Calculated properties

[r2SCAN+U] Li3Mn4O8 [C2/m, monoclinic]: electron mass (along b) = 1.2 m_e, electron mass (at 26° from the normal to the ab plane) = 3.0 m_e, electron mass (at 6° from [10−1]) = 13 m_e
[r2SCAN+rVV10] Rb2BaCd2Se4 [C2/m, monoclinic]: electron mass (along b) = 0.22 m_e, electron mass (at 10° from a) = 0.27 m_e, electron mass (at 10° from the normal to the ab plane) = 0.29 m_e
[r2SCAN] NaFeNbS3 [P21/m, monoclinic]: electron mass (along b) = 0.30 m_e, electron mass (normal to the bc plane) = 2.4 m_e, electron mass (along c) = 11 m_e
[r2SCAN] LiGdO2 [P21/c, monoclinic]: electron mass (at 8° from [10−1]) = 0.47 m_e, electron mass (along b) = 0.62 m_e, electron mass (at 10° from [101]) = 0.67 m_e
[r2SCAN] YNb(PO4)2(SO4) [Cc]: electron mass (along c) = 2.8 m_e, electron mass (along b) = 5.9 m_e
[r2SCAN+rVV10] C26H30Cl2F2N4O2Pd [P-1, triclinic]: electron mass (at 20° from [101]) = 6.5 m_e, electron mass (at 7° from [10−1]) = 19 m_e, electron mass (at 5° from the normal to the ac plane) = 29 m_e
[r2SCAN+rVV10] C12H12Eu2O16 [P-1, triclinic]: electron mass (at 6° from b) = 48 m_e
[r2SCAN] tantalum mononitride [I41md, tetragonal]: electron mass (in the ab plane) = 0.50 m_e, electron mass (along c) = 0.47 m_e
[r2SCAN+rVV10] CaAs4 [P41212, tetragonal]: electron mass (in the ab plane) = 0.80 m_e, electron mass (along c) = 0.67 m_e
[r2SCAN+rVV10] Li2TlReBr8 [P-1, triclinic]: electron mass (at 4° from c) = 1.1 m_e, electron mass (at 15° from the normal to the bc plane) = 6.5 m_e, electron mass (at 25° from b) = 19 m_e
[r2SCAN+rVV10] C13H13NO3S [P-1]: electron mass (at 21° from [1−10]) = 2.6 m_e, electron mass (at 16° from [110]) = 5.4 m_e, electron mass (at 7° from the normal to the ab plane) = 13 m_e
[r2SCAN+rVV10] KSrCuBr4 [P21/m, monoclinic]: electron mass (along c) = 0.32 m_e, electron mass (along b) = 0.35 m_e, electron mass (normal to the bc plane) = 0.39 m_e
[r2SCAN] Y2CuPdO6 [P21/c]: electron mass (along b) = 2.2 m_e, electron mass (at 9° from [10−1]) = 2.7 m_e, electron mass (at 26° from [101]) = 2.9 m_e
[r2SCAN] Bi5Ru2O12 [C2/m]: electron mass (at 14° from a) = 1.2 m_e, electron mass (along b) = 5.0 m_e, electron mass (at 14° from the normal to the ab plane) = 6.0 m_e
[r2SCAN] LaAl3(BO3)4 [R32, rhombohedral]: electron mass (in the ab plane) = 8.1 m_e, electron mass (along c) = 14 m_e
[r2SCAN] Al10Si2O19 [Pm, monoclinic]: electron mass (along b) = 0.43 m_e, electron mass (along a) = 0.69 m_e, electron mass (along c) = 3.2 m_e
[r2SCAN] zircon-type thulium vanadate: electron mass (in the ab plane) = 1.4 m_e, electron mass (along c) = 1.0 m_e
[r2SCAN] Eu3P3N7 [P2/c]: electron mass (at 3° from [101]) = 1.0 m_e, electron mass (along b) = 1.5 m_e, electron mass (at 5° from [10−1]) = 1.8 m_e
[r2SCAN] RbNa2CuO2 [I4mm]: electron mass (in the ab plane) = 0.92 m_e, electron mass (along c) = 0.43 m_e
[r2SCAN+rVV10] C11H9Cl2NO2 [P-1, triclinic]: electron mass (at 23° from [110]) = 2.5 m_e, electron mass (at 10° from [111]) = 4.0 m_e, electron mass (at 16° from [1−10]) = 13 m_e
[r2SCAN] Li3GdP2 [P-3m1, trigonal]: electron mass (in the ab plane) = 0.30 m_e, electron mass (along c) = 0.67 m_e
[r2SCAN] Mg3PtH6 [Cmc21, orthorhombic]: electron mass (along b) = 0.73 m_e, electron mass (along a) = 0.84 m_e, electron mass (along c) = 3.9 m_e
[r2SCAN+rVV10] CsRbAuAs [Ama2, orthorhombic]: electron mass (along a) = 0.39 m_e, electron mass (along b) = 0.55 m_e, electron mass (along c) = 0.69 m_e
[r2SCAN+rVV10] C9H21AuBr5P [Cc]: electron mass (at 2° from c) = 2.2 m_e